Computed values

Formula  Symmetry  System  Functional  Electronic heat capacity coefficient γ [mJ/(mol K²)]
Ti3Co3NiPtAl2  Cm  -1.2% uniaxial deformation along [010]  PBEsol+DMFT  38.06
Ni5GeAs  P4/mmm  -  PBEsol+DMFT  13.720
Ti3Te4 (titanium telluride)  C2/m  -  PBEsol+DMFT  21.189
intermetallic Zr2NbMn2  Immm  -  PBEsol+DMFT  9.865
intermetallic PdTl2(101) surface  I4/mcm  thickness t = 6.5 Å  PBEsol+DMFT  2.688
VS2 (vanadium sulfide)  P63mc  -  PBEsol+DMFT  7.980
intermetallic ZrTaMo4  Cmmm  -  PBEsol+DMFT  7.812
LaCoNiP2 (lanthanum cobalt nickel phosphide)  I-4m2  (100) face, thickness t = 3.8 Å  PBEsol+DMFT  8.940
MgZr3Ir2NiIn2  Amm2  -  PBEsol+DMFT  15.039
intermetallic TiTaFePt  F-43m  lattice fixed to that of TiTaFeCo  PBEsol+DMFT  29.432
TaTiGe (tantalum titanium germanide)  P-62m  -  PBEsol+DMFT  4.407
Zr3NbAl2C2 (zirconium niobium aluminum carbide)  P3m1  -1% biaxial strain parallel to (0001)  PBEsol+DMFT  5.896
intermetallic Ni7Cu  Fm-3m  -  PBEsol+DMFT  139.44
intermetallic Co2PtNi3  P3m1  -3.6% biaxial strain parallel to (0001)  PBEsol+DMFT  92.76
intermetallic Ta2Cr(001) surface  I4/mmm  thickness t = 14.5 Å  PBEsol+DMFT  7.101
Sr2Fe4GeP3  Amm2  -  PBEsol+DMFT  17.60
intermetallic TiAg2Au  Fmmm  -  PBEsol+DMFT  19.524
intermetallic Pt3Ni(11-20) surface  R-3m  thickness t = 5.4 Å  PBEsol+DMFT  24.304
intermetallic RuGa2Al6  P-62m  -  PBEsol+DMFT  5.931
CoPdNi4  Cmmm  +1.5% biaxial strain in the (001) plane  PBEsol+DMFT  165.30
HfW2CrN2 (hafnium tungsten chromium nitride)  P4mm  -  PBEsol+DMFT  4.752
intermetallic TaFeRhZn(110) surface  F-43m  thickness t = 6.4 Å  PBEsol+DMFT  17.204
intermetallic WRh4  I4/m  -  PBEsol+DMFT  16.695
Nb2WSi2  P4/mbm  -  PBEsol+DMFT  7.270